Calculated properties

Pt2Pd6Nb in C2/m
functional: DFT-r2SCAN
remark: metallic, and in good metals electrons carry most of the heat
bulk modulus divided by modulus of rigidity: 2.77
longitudinal sound velocity: 4.79 km s⁻¹
transverse wave speed cT: 2.36 km s⁻¹
mean sound velocity vm: 2.65 km s⁻¹
Debye temperature (ΘD): 319 K
minimum lattice thermal conductivity κ_min: 0.86 W/m-K